{"formula": "CuMg₂AlSe₄", "sg": "I4̄2m, No. 121", "case": "electron transport", "xc": "HSE06 + spin-orbit coupling", "thermopower at 900 K for a doping level of 1e+18 cm⁻³ [μV K⁻¹]": -424, "thermopower at 900 K for a doping level of 1e+19 cm⁻³ [μV K⁻¹]": -233, "thermopower at 900 K for a doping level of 1e+20 cm⁻³ [μV K⁻¹]": -88}
{"formula": "B1 aluminum nitride", "case": "electron transport", "xc": "r2SCAN + spin-orbit coupling", "thermopower at 900 K for a doping level of 1e+18 cm⁻³ [μV K⁻¹]": -632, "thermopower at 900 K for a doping level of 1e+19 cm⁻³ [μV K⁻¹]": -434, "thermopower at 900 K for a doping level of 1e+20 cm⁻³ [μV K⁻¹]": -244, "thermopower at 900 K for a doping level of 1e+21 cm⁻³ [μV K⁻¹]": -102}
{"formula": "La₂ZrO₅", "sg": "Pnma, No. 62", "case": "electron transport", "xc": "r2SCAN + spin-orbit coupling", "thermopower at 900 K for a doping level of 1e+18 cm⁻³ [μV K⁻¹]": -765, "thermopower at 900 K for a doping level of 1e+19 cm⁻³ [μV K⁻¹]": -566, "thermopower at 900 K for a doping level of 1e+20 cm⁻³ [μV K⁻¹]": -368, "thermopower at 900 K for a doping level of 1e+21 cm⁻³ [μV K⁻¹]": -167}
{"formula": "Pt₃Sb", "sg": "I4/mmm, No. 139", "case": "free holes", "xc": "HSE06 + spin-orbit coupling", "thermopower at 900 K for a doping level of 1e+18 cm⁻³ [μV K⁻¹]": -4, "thermopower at 900 K for a doping level of 1e+19 cm⁻³ [μV K⁻¹]": -4, "thermopower at 900 K for a doping level of 1e+20 cm⁻³ [μV K⁻¹]": -3}
{"formula": "Ca₃Ge₂P₄", "sg": "P2₁/c, No. 14", "case": "electron transport", "xc": "HSE06 + spin-orbit coupling", "thermopower at 900 K for a doping level of 1e+18 cm⁻³ [μV K⁻¹]": -663, "thermopower at 900 K for a doping level of 1e+19 cm⁻³ [μV K⁻¹]": -465, "thermopower at 900 K for a doping level of 1e+20 cm⁻³ [μV K⁻¹]": -270, "thermopower at 900 K for a doping level of 1e+21 cm⁻³ [μV K⁻¹]": -90}
{"formula": "KZn₂(BO₃)Cl₂", "sg": "R32, No. 155", "case": "free holes", "xc": "r2SCAN + spin-orbit coupling", "thermopower at 900 K for a doping level of 1e+18 cm⁻³ [μV K⁻¹]": 763, "thermopower at 900 K for a doping level of 1e+19 cm⁻³ [μV K⁻¹]": 565, "thermopower at 900 K for a doping level of 1e+20 cm⁻³ [μV K⁻¹]": 366, "thermopower at 900 K for a doping level of 1e+21 cm⁻³ [μV K⁻¹]": 166}
{"formula": "B-tantalum pentoxide", "case": "electron transport", "xc": "HSE06 + spin-orbit coupling", "thermopower at 900 K for a doping level of 1e+18 cm⁻³ [μV K⁻¹]": -824, "thermopower at 900 K for a doping level of 1e+19 cm⁻³ [μV K⁻¹]": -626, "thermopower at 900 K for a doping level of 1e+20 cm⁻³ [μV K⁻¹]": -427, "thermopower at 900 K for a doping level of 1e+21 cm⁻³ [μV K⁻¹]": -229}
{"formula": "CaSb₂F₁₂", "sg": "P1̄, No. 2", "case": "electron transport", "xc": "HSE06 + spin-orbit coupling", "thermopower at 900 K for a doping level of 1e+18 cm⁻³ [μV K⁻¹]": -614, "thermopower at 900 K for a doping level of 1e+19 cm⁻³ [μV K⁻¹]": -416, "thermopower at 900 K for a doping level of 1e+20 cm⁻³ [μV K⁻¹]": -225, "thermopower at 900 K for a doping level of 1e+21 cm⁻³ [μV K⁻¹]": -66}
{"formula": "Cd₂OS", "sg": "I4̄2d, No. 122", "case": "free holes", "xc": "r2SCAN + spin-orbit coupling", "remark": "The undoped crystal's own electrons and holes change the coefficient by 10 μV/K or more up to 10¹⁸ per cm³ at 600 K and up to 10¹⁹ at 900 K, and the second set's often at heavier doping and lower temperature too. Those values, of which some even have their sign reversed, hang on the gap, and on giving electrons and holes the same relaxation time. r2SCAN usually makes a gap too narrow. HSE06 gives these bands a gap of 1.33 eV", "thermopower at 900 K for a doping level of 1e+18 cm⁻³ [μV K⁻¹]": -184, "thermopower at 900 K for a doping level of 1e+19 cm⁻³ [μV K⁻¹]": 490, "thermopower at 900 K for a doping level of 1e+20 cm⁻³ [μV K⁻¹]": 377, "thermopower at 900 K for a doping level of 1e+21 cm⁻³ [μV K⁻¹]": 200}
{"formula": "Na₂AuSb", "sg": "Cmcm, No. 63", "case": "electron transport", "xc": "HSE06 + spin-orbit coupling", "thermopower at 900 K for a doping level of 1e+18 cm⁻³ [μV K⁻¹]": -180, "thermopower at 900 K for a doping level of 1e+19 cm⁻³ [μV K⁻¹]": -324, "thermopower at 900 K for a doping level of 1e+20 cm⁻³ [μV K⁻¹]": -176}
{"formula": "Zn3In2S6", "sg": "P3m1", "case": "holes", "xc": "HSE06 + spin-orbit coupling", "thermopower at 900 K for a doping level of 1e+18 cm⁻³ [μV K⁻¹]": 235, "thermopower at 900 K for a doping level of 1e+19 cm⁻³ [μV K⁻¹]": 426, "thermopower at 900 K for a doping level of 1e+20 cm⁻³ [μV K⁻¹]": 236, "thermopower at 900 K for a doping level of 1e+21 cm⁻³ [μV K⁻¹]": 52}
{"formula": "BiSbTe₃", "sg": "P2/m, No. 10", "case": "electron transport", "xc": "HSE06 + spin-orbit coupling", "thermopower at 900 K for a doping level of 1e+20 cm⁻³ [μV K⁻¹]": -99}
{"formula": "Na₂PdH₄", "sg": "I4/mmm, No. 139", "case": "electron transport", "xc": "HSE06 + spin-orbit coupling", "thermopower at 900 K for a doping level of 1e+18 cm⁻³ [μV K⁻¹]": -635, "thermopower at 900 K for a doping level of 1e+19 cm⁻³ [μV K⁻¹]": -437, "thermopower at 900 K for a doping level of 1e+20 cm⁻³ [μV K⁻¹]": -245, "thermopower at 900 K for a doping level of 1e+21 cm⁻³ [μV K⁻¹]": -87}
{"formula": "RhBi2", "sg": "P21/c", "case": "holes", "xc": "HSE06 + spin-orbit coupling", "thermopower at 900 K for a doping level of 1e+18 cm⁻³ [μV K⁻¹]": -1, "thermopower at 900 K for a doping level of 1e+19 cm⁻³ [μV K⁻¹]": 1, "thermopower at 900 K for a doping level of 1e+20 cm⁻³ [μV K⁻¹]": 22, "thermopower at 900 K for a doping level of 1e+21 cm⁻³ [μV K⁻¹]": 93}
{"formula": "C₁₈H₂₆K₂N₂O₄S₄", "sg": "P1̄, No. 2", "case": "electron transport", "xc": "HSE06 + spin-orbit coupling", "thermopower at 900 K for a doping level of 1e+18 cm⁻³ [μV K⁻¹]": -753, "thermopower at 900 K for a doping level of 1e+19 cm⁻³ [μV K⁻¹]": -555, "thermopower at 900 K for a doping level of 1e+20 cm⁻³ [μV K⁻¹]": -356, "thermopower at 900 K for a doping level of 1e+21 cm⁻³ [μV K⁻¹]": -155}
{"formula": "YSbF₈", "sg": "P2₁/m, No. 11", "case": "free holes", "xc": "HSE06 + spin-orbit coupling", "remark": "The holes are so heavy that they may hop rather than move in bands, which the calculation assumes", "thermopower at 900 K for a doping level of 1e+18 cm⁻³ [μV K⁻¹]": 836, "thermopower at 900 K for a doping level of 1e+19 cm⁻³ [μV K⁻¹]": 638, "thermopower at 900 K for a doping level of 1e+20 cm⁻³ [μV K⁻¹]": 439, "thermopower at 900 K for a doping level of 1e+21 cm⁻³ [μV K⁻¹]": 237}